First-principles data

Within r²SCAN, CsPO2N2H4 (No. 96) is found to have a root mean square atomic displacement (N, ∥ c, 298 K) of 0.144 Å, an rms displacement of N perpendicular to c at 298 K of 0.150 Å, a root mean square atomic displacement (H, ∥ c, 298 K) of 0.198 Å and an rms displacement of H perpendicular to c at 298 K of 0.190 Å.
Within LDA, trichloromethane (No. 173) (at 3 gigapascals) (remark: doubtful) is found to have a harmonic average of the effective mass of holes over crystal directions of 2.543 m0.
Within r²SCAN, LaAs2P (No. 6) is found to have a Re(ε) at 633 nm of 15 and an absorptive part ε_2 of the complex permittivity for 633 nm light of 11.
Within r²SCAN, Ce3Pr2NdN6 (No. 12) is found to have a (ρλ)_max (worst transport axis) of 42.6 ×10⁻¹⁶ Ω m².
Within r2SCAN+rVV10, C11H16N3O8P (No. 2) is found to have a mean Bader basin volume V_Bader of C of 10.0 Å³, a mean Bader basin volume V_Bader of H of 5.7 Å³, a mean Bader basin volume V_Bader of P of 6.2 Å³, a mean Bader basin volume V_Bader of O of 16.0 Å³ and a mean Bader basin volume V_Bader of N of 7.0 Å³.
Within HSEsol, Ag7CuMg16Al8Te32 (No. 121) is found to have a magnetization M of 0.00 Bohr magnetons per atom.
Within r2SCAN+rVV10, TiNb2Se6 (No. 12) (remark: metallic, and in good metals electrons carry most of the heat) is found to have a K/G of 1.46, a longitudinal wave speed c_L of 3.68 km/s, a transverse sound velocity of 2.20 km/s, a mean acoustic wave velocity of 2.44 km/s, a T_Debye of 259 K and a minimum lattice thermal conductivity κ_min of 0.57 W/mK.
Ca8Au2Ga (No. 8) was studied in r²SCAN, where its Drude plasma energy ħΩ_p equals 2.10 eV, its Fermi-surface rms average of v_F equals 3.10 ×10⁵ m/s, its figure of merit ρ_0λ equals 36.4 ×10⁻¹⁶ Ω m², its smallest intraband plasma frequency equals 2.00 eV, its ħω_p (max) equals 2.17 eV and its resistivity–mean free path product along the best axis equals 33.9 ×10⁻¹⁶ Ω m².
Within r2SCAN+rVV10 shifted to the HSE06 gap, In2SnTe4 (No. 111) is found to have a calculated optical absorption onset relative to E_g of 0.83 eV, a direct-transition absorption onset at α = 10 × 10⁴ cm⁻¹ of 1.44 eV, a direct absorption coefficient at 589 nm of 14 per μm and an ideal solar cell efficiency for a 0.5 μm thick absorber with direct absorption only of 5.0 %.
CdBeTe2 (No. 26) was studied in r2SCAN+rVV10 and r2SCAN (remark: signs depend on the cell's orientation), where its piezoelectric strain coefficient d15 equals -2.2 pC/N, its piezoelectric strain coefficient d24 equals -2.5 pC/N, its piezoelectric strain coefficient d31 equals -0.3 pC/N, its piezoelectric strain coefficient d32 equals -0.6 pC/N and its piezoelectric strain coefficient d33 equals 0.1 pC/N.
Within r²SCAN, TaRuPt2 (No. 123) is found to have a lightness in the CIE L*a*b* color space of 82, an a* of -1, a CIELAB b* of 1 and a chroma (C*_ab) of 1.
Pm-3m LaAlO3(110)/Pnma CaSnO3(010) was studied in r2SCAN+rVV10, where its work of separation (WoS) equals 2.01 J/m^2, its minimum interfacial distance equals 1.88 Å and its dipole-induced potential shift at the interface equals 0.04 eV.
Sr5Ga2Al3Sn (No. 187) was studied in r²SCAN, where its ratio of absorption cross-section to particle volume for a small sphere suspended in water at wavelengths of 400 to 700 nm equals 16 μm²/μm³ and its ratio of absorption cross-section to particle volume for a small sphere suspended in water at wavelengths of 700 to 1350 nm equals 4.3 μm²/μm³.
Sr2Ru2GeSi (P4mm) was studied in r²SCAN, where its Re(ε) at 633 nm equals 3.1 and its absorptive part ε_2 of the complex permittivity for 633 nm light equals 11.
BaCu2V2O8 (P-1) was studied in r²SCAN, where its electron effective mass at 7° from the normal to the ac plane equals 3.7 m0 and its conduction-band effective mass along a equals 7.2 m0.
SrPdGeN (No. 129) was studied in r²SCAN, where its reflectance at 450 nm equals 31 %, its reflectance at 550 nm equals 31 %, its reflectance at 633 nm equals 36 % and its reflectance at 650 nm equals 37 %.